DFT results

monoclinic AgSbS2 (C2/c) by r2SCAN+rVV10 -> total magnetic moment per formula unit 0.00 μB
orthorhombic YCo2In (Pmma) by DFT-r2SCAN (remark: the magnetic order is undecided) -> total magnetic moment per formula unit 0.00 μB
tetragonal NaBaInP2 (I-4m2) by HSEsol -> total magnetic moment per formula unit 0.00 μB
hexagonal Ti2Ge2N (P6_3mc) by DFT-r2SCAN -> total magnetic moment per formula unit 0.00 μB
Ti6In2O (C2/m) by DFT-PBEsol -> total magnetic moment per formula unit 0.00 μB
Ba15SrCu32O32 (I-4m2) by DFT-HSE06 -> total magnetic moment per formula unit 0.00 μB
monoclinic GdBi4O8 (Cm) by DFT-r2SCAN -> total magnetic moment per formula unit 0.00 μB
elpasolite Cs2NaScCl6 by r2SCAN+rVV10 -> total magnetic moment per formula unit 0.00 μB
tetragonal Ni11CuSn2Te4 (P4mm) by DFT-PBEsol -> total magnetic moment per formula unit 0.00 μB
MgCu4In (F-43m) by DFT-r2SCAN -> total magnetic moment per formula unit 0.00 μB
monoclinic Cr2Se3 (C2/c) by r2SCAN+rVV10 (remark: the magnetic order is undecided) -> total magnetic moment per formula unit 6.0 μB
orthorhombic FeAs3O6 (Cmc2_1) by r2SCAN+U (remark: the magnetic order is undecided) -> total magnetic moment per formula unit 5.0 μB
Ni2Pd (P2/m) by TM -> total magnetic moment per formula unit 1.76 μB
hexagonal LuYO3 (P6_3/mmc) by r2SCAN+rVV10 -> total magnetic moment per formula unit 0.00 μB
monoclinic Cs3La2NpTe6 (C2/m) by r2SCAN+rVV10 -> total magnetic moment per formula unit 4.00 μB
monoclinic Li2Mn3O2Se2 (P2_1/m) by DFT-r2SCAN -> total magnetic moment per formula unit 0.00 μB